Calculated properties

PET-OMat-S+D3(BJ) (machine-learned potential) gives SnPtS2Se2 (space group No. 6) a volume of the conventional unit cell of 126.7 Å³ and a number of atoms in the cell of 6. r2SCAN gives Ba16Nb5N19 (space group No. 2) a unit cell volume of 1693 Å³ and a number of formula units Z of 2. r2SCAN predicts that PtGaSi2 (space group No. 164) has a unit cell volume of 133.3 Å³ and a number of atoms in the cell of 8. r2SCAN gives CrCoGa (space group No. 164) a conventional cell volume (Z = 2) of 75.18 Å³. MACE-MPA-0 (machine-learned potential) gives LiAlC2O6 (space group R-3) a conventional cell volume (hexagonal axes) of 270.4 Å³ and a number of formula units Z of 3. r2SCAN gives Cd2HgS2Te (space group No. 156) a unit cell volume (Z = 1) of 171.9 Å³. r2SCAN gives ScZrN2 (space group No. 166) a volume of the unit cell (hexagonal axes) of 140.5 Å³ and a number of atoms in the cell of 12. r2SCAN predicts that PtZnGa (space group No. 131) has a cell volume V of 103.5 Å³, a number of formula units Z of 2 and a volume per atom of 17.25 Å³. r2SCAN predicts that Mn4FeGe3N8 (space group P-4) has a unit-cell volume of 184.8 Å³, a number of formula units Z of 1 and a volume per atom of 11.55 Å³. LDA gives epsilon-iron monosilicide a cell volume V (8 atoms) of 83.96 Å³. PBEsol predicts that BaSrBi3Sb3 (space group No. 115) has a unit cell volume of 243.1 Å³ and a number of atoms in the cell of 8. r2SCAN+rVV10 gives Nd(OH)3·2H2O (space group No. 62) a conventional cell volume of 462.3 Å³ and a number of formula units Z of 4.